Computed values

rhombohedral Ba1 I1 Sb1 Sr1 [R3m, no. 160] by SevenNet-0 (machine-learned potential) => unit cell volume (hexagonal axes) 521.5 Å³, number of atoms in the cell 12, volume per atom 43.46 Å³